{"compound": "ScPtSb(110) (F4̄3m) on InAs(110) (F4̄3m)", "method": "r²SCAN+rVV10", "work of separation [J/m²]": 1.69, "shortest distance across [Å]": 2.59, "interface dipole [eV]": 0.04}
{"compound": "Bi₂Sb₂Te₃Se₃", "space_group": "R3m", "system": "hole carriers", "method": "HSE06 with spin–orbit coupling", "Seebeck coefficient at 300 K (doping 1e+18 per cm³) [μV/K]": 135, "Seebeck coefficient at 300 K (doping 1e+20 per cm³) [μV/K]": 102}
{"compound": "BaP₃", "space_group": "C2/m", "method": "AFQMC on cohesion (against r²SCAN+rVV10)", "correction by AFQMC to the cohesive energy [eV per atom]": -0.16}
{"compound": "Co2ZnAl", "space_group": "Fm-3m", "method": "r2SCAN", "unscreened plasma energy of free electrons [eV]": 4.49, "lowest plasmon [eV]": 18.60, "plasmonic quality −ε1/ε2 at 633 nm": 0.29, "sunlight absorbed by an opaque piece [%]": 42, "daylight through a 10 nm film [%]": 33, "mean interband ε2 from 800 to 2500 nm": 33}
{"compound": "BaSr2CaTe4", "space_group": "Cmmm", "method": "BLYP", "volume [Å³/atom]": 40}
{"compound": "Y₅In₂Ge₂", "space_group": "Cmce", "method": "r2SCAN", "resistivity times mean free path along worst axis [×10⁻¹⁶ Ω m²]": 36.1}
{"compound": "AlN (aluminium nitride)", "space_group": "Fm3̄m", "system": "Al-on-N antisite", "method": "HSE06", "remark": "further charges may be stable", "transition level above valence band (+4/+3) [eV]": 2.40, "transition level below conduction band (+4/+3) [eV]": 3.66, "transition level above valence band (+3/+2) [eV]": 2.80, "transition level below conduction band (+3/+2) [eV]": 3.26, "transition level above valence band (+2/+1) [eV]": 2.94, "transition level below conduction band (+2/+1) [eV]": 3.12}
{"compound": "Sr3CuRhO6", "space_group": "C2/c", "system": "(11-1) surface, ending in Sr over Sr and 2 O", "method": "r2SCAN", "tensile surface stress averaged over directions [N/m]": 1.0}
{"compound": "Al₂Se₂S", "space_group": "Cm", "method": "rVV10", "volume [Å³/atom]": 23}
{"compound": "KCuMnSe2S", "space_group": "Cmcm", "method": "r2SCAN", "states at the Fermi level per eV per atom of its element (Cu 3d)": 0.43, "states at the Fermi level per eV per atom of its element (Mn 3d)": 0.22, "states at the Fermi level per eV per atom of its element (Se 4p)": 0.38, "states at the Fermi level per eV per atom of its element (S 3p)": 0.56}
{"compound": "InGaAl₄N₅As", "space_group": "Cm", "method": "PBEsol", "density of states within about 0.4 eV of the Fermi level [states/eV per atom]": 0.081, "shear modulus (Hill average) [GPa]": 65.30, "Young's modulus (Hill average) [GPa]": 170.6, "highest zone-centre vibration of the computed cell [cm⁻¹]": 740.4, "energy of mixing from Ga2Al4N5As and In2Al4N5As in the Cm structure [meV/atom]": -13.00, "Poisson's ratio (Hill average)": 0.306}
{"compound": "LaScAl₂O₆", "space_group": "P3̄m1", "system": "+1.5% [112̄0] uniaxial strain", "method": "r2SCAN", "theoretical band gap [eV]": 4.1}
{"compound": "ThSe(100) (Fm3̄m) on Na₃OCl(100) (Pm3̄m)", "method": "r²SCAN+rVV10", "shortest distance across [Å]": 2.06, "interface dipole [eV]": 1.08}
{"compound": "TlLaTiO₄", "space_group": "P4/nmm", "method": "r²SCAN+rVV10 shifted to the HSE06 gap", "onset of direct absorption at 1 per μm [eV]": 3.60, "theoretical onset above band gap [eV]": 0.04, "onset of direct absorption at 10 per μm [eV]": 3.66, "direct absorption at 589 nm [per μm]": 0.00, "efficiency of an ideal solar cell 0.5 μm thick by direct absorption [%]": 0.9}
{"compound": "CdGa₄P₄S", "space_group": "R3m", "system": "Co dopant on a Ga site, 3a site (0, 0, 0.2), most favorable growth conditions for the defect", "method": "r²SCAN with HSE06 band edges", "remark": "further charges may be stable", "formation energy with Fermi level in mid gap [eV]": 0.97}
{"compound": "RbMn(NO₂)₃", "space_group": "R3", "method": "r²SCAN+U", "energy above hull [meV/atom]": 190, "density [g/cm³]": 3.22}
{"compound": "NbW₂AgAl₅", "space_group": "C2", "system": "-1% equibiaxial strain in (100)", "method": "PBEsol", "remark": "doubtful: it relaxed to a cell whose proportions differ from the given one's by over 8%", "volume [Å³/atom]": 16}
{"compound": "Bi₆IrO₁₂", "space_group": "R3̄", "method": "r²SCAN shifted to the HSE06 gap", "theoretical onset above band gap [eV]": 0.09, "onset of direct absorption at 10 per μm [eV]": 1.60, "direct absorption at 589 nm [per μm]": 13, "efficiency of an ideal solar cell 0.5 μm thick by direct absorption [%]": 28.9}
{"compound": "Au₂InGaO₆", "space_group": "C2/c", "method": "r2SCAN", "elastic constant (C46) [GPa]": 34.3}
{"compound": "hexagonal perovskite Ba₃MgSb₂O₉", "system": "Al dopant on a Mg site, under the most favorable growth conditions for the defect", "method": "r²SCAN with HSE06 band edges", "formation energy with Fermi level in mid gap [eV]": -0.13}
{"compound": "Cs₂Al₂O(AsO₄)₂", "space_group": "P1̄", "system": "n-type carriers", "method": "r²SCAN with spin–orbit coupling", "Seebeck coefficient at 600 K (doping 1e+18 per cm³) [μV/K]": -491, "Seebeck coefficient at 600 K (doping 1e+19 per cm³) [μV/K]": -295, "Seebeck coefficient at 600 K (doping 1e+20 per cm³) [μV/K]": -122}
{"compound": "SrVO₃", "space_group": "Cmcm", "method": "r²SCAN+U", "nearest neighbours (V–O) [Å]": 1.67, "nearest neighbours (Sr–O) [Å]": 2.42}
{"compound": "Nb₂(PO₄)₃", "space_group": "C2/c", "method": "r2SCAN", "permittivity at 633 nm (ε1)": 3.0, "permittivity at 633 nm (ε2)": 0.00}
{"compound": "Sb4N6S", "space_group": "Pnnm", "method": "HSE06", "formation energy [eV/atom]": 1.0}